Simulation summary

| Compound | Space group | Functional | Constant-volume heat capacity at 50 K [J/(mol K)] | Constant-volume heat capacity at 100 K [J/(mol K)] | Constant-volume heat capacity at 200 K [J/(mol K)] | Constant-volume heat capacity at 298 K [J/(mol K)] | Constant-volume heat capacity at 600 K [J/(mol K)] | Constant-volume heat capacity at 1000 K [J/(mol K)] |
|---|---|---|---|---|---|---|---|---|
| AgCuZnSnSe4 | I-4 | r²SCAN+rVV10 | 80.8 | 142.4 | 181.6 | 191.2 | 197.6 | 198.4 |